{"formula": "AlWB MAB phase", "xc": "a learned potential, harmonic, on a structure that the potential relaxed and DFT didn't", "upper-to-lower edge frequency ratio of the lowest phonon band gap (machine-learning potential, 1 if no gap)": 1.16, "ZPE (MLIP) [meV/atom]": 65.1, "MLIP vibrational entropy S_vib at 298 K [J/(mol K)]": 57.6}
{"formula": "La₂PbSe₄", "sg": "I4̄2d", "xc": "a learned potential, harmonic, on a structure that the potential relaxed and DFT didn't", "upper-to-lower edge frequency ratio of the lowest phonon band gap (machine-learning potential, 1 if no gap)": 1, "ZPE (MLIP) [meV/atom]": 20.8, "MLIP vibrational entropy S_vib at 298 K [J/(mol K)]": 301.7}
{"formula": "Ca2La2Cu4O9", "sg": "C2/m", "xc": "a learned potential, harmonic, on a structure that the potential relaxed and DFT didn't", "upper-to-lower edge frequency ratio of the lowest phonon band gap (machine-learning potential, 1 if no gap)": 1, "ZPE (MLIP) [meV/atom]": 55.5, "MLIP vibrational entropy S_vib at 298 K [J/(mol K)]": 371}
{"formula": "CaLiSb", "sg": "P4/nmm", "xc": "a learned potential, harmonic, on a structure that the potential relaxed and DFT didn't", "upper-to-lower edge frequency ratio of the lowest phonon band gap (machine-learning potential, 1 if no gap)": 1.13, "ZPE (MLIP) [meV/atom]": 35.7, "MLIP vibrational entropy S_vib at 298 K [J/(mol K)]": 95.7}